Computed values

- ordered Ga0.5Al0.5N (Pmc21, #26): r2SCAN with independent particles and HSE06's gap, at 589 nm birefringence at 589 nm, if that lies below the direct gap 0.034, refractive index at 589 nm, if that lies below the direct gap 2.15